According to HISS, gallium phosphide [No. 107] has a unit cell volume of 70.91 Å³ and a number of atoms in the cell of 4.